Calculated properties

Compound; Method; Separation work [J/m²]; Shortest nearest-neighbour distance across the interface [angstrom]; Interface dipole [eV]
PbTe (110) with a GdVO₄ (100) overlayer; r2SCAN+rVV10; 0.74; 2.39; 0.09